First-principles data

| compound | space group | method | result |
|---|---|---|---|
| Ge<sub>2</sub>Si | No. 6 | GFN1-xTB (tight binding) | unit cell volume (Z = 4) 282.3 Å³ |
| TaGe2 | P4/nmm | PBEsol | volume of the unit cell 99.89 Å³; number of formula units Z 2; volume per atom 16.65 Å³ |
| Pd<sub>5</sub>AuC<sub>2</sub> | No. 5 | HSE06 | cell volume V (Z = 2) 215.1 Å³ |
| MgZn2O3 | Cm | PBEsol | volume of the unit cell (24 atoms) 284.6 Å³ |